Computed values

With r2SCAN meta-GGA, we obtain for Cs2CuF6 (space group I4/mmm) (remark: the magnetic order is undecided) a magnetic moment of 1.00 μB/formula unit.
With r2SCAN+U+rVV10, we obtain for V3MoO6 (space group R3) a magnetic moment of 0.00 μB/formula unit.